| Formula | Symmetry | Functional | Wavelength of the dip in R(λ) [nm] | R_min at the reflectivity dip [%] |
|---|---|---|---|---|
| La4N2BrCl | P-6m2 | r2SCAN meta-GGA | 440 | 8 |
| Y2PtGa | P4/mmm | r2SCAN meta-GGA | 410 | 41 |
| AlMg16La2 | R3m, no. 160 | r2SCAN meta-GGA | 470 | 70 |
| AgCu3La2 | Fmmm, no. 69 | r2SCAN meta-GGA | 500 | 42 |
| PdIr5Mo2 | Amm2, no. 38 | r2SCAN meta-GGA | 690 | 61 |
| AlZn4La2Si3 | P-4m2, no. 115 | r2SCAN meta-GGA | 400 | 54 |
| Ti4AuSnC2 | P-6m2 | r2SCAN meta-GGA | 480 | 45 |
| Sn2CuTlS4 | Cmcm, no. 63 | r2SCAN meta-GGA | 660 | 23 |
| PtRhMn2 | I4/mmm, no. 139 | r2SCAN meta-GGA | 410 | 58 |
| Sn2V6YGe4 | P6/mmm, no. 191 | r2SCAN meta-GGA | 420 | 42 |
| BiPtMg | F-43m, no. 216 | r2SCAN meta-GGA | 600 | 31 |
| Ti5Fe4Ni | P4/mmm | r2SCAN meta-GGA | 510 | 51 |
| In3ZnRh2Mg3 | P-62m, no. 189 | r2SCAN meta-GGA | 520 | 53 |
| TiNbMn4 | R3m | r2SCAN meta-GGA | 400 | 53 |
| Pd3MgLa2P4 | P-4m2, no. 115 | r2SCAN meta-GGA | 670 | 40 |
| BiNd2 | I4/mmm, no. 139 | r2SCAN+rVV10 | 650 | 39 |
| ZnPtPdTi | F-43m, no. 216 | r2SCAN meta-GGA | 530 | 40 |
| Y2RhAl3 | P63/mmc | r2SCAN meta-GGA | 460 | 43 |
| Al5Pd2Y | Immm, no. 71 | r2SCAN meta-GGA | 620 | 55 |
| Rh2Ti2La | I4/mmm, no. 139 | r2SCAN meta-GGA | 430 | 45 |
| Ir3Sc3Ge2B | P-62m, no. 189 | r2SCAN meta-GGA | 440 | 39 |
| Cu2GeSe4 | I-42m, no. 121 | r2SCAN meta-GGA | 660 | 8 |
| SnGa2Sc2 | P4/mbm, no. 127 | r2SCAN meta-GGA | 390 | 48 |
| ZnCo3Fe2 | Cmmm, no. 65 | r2SCAN meta-GGA | 480 | 53 |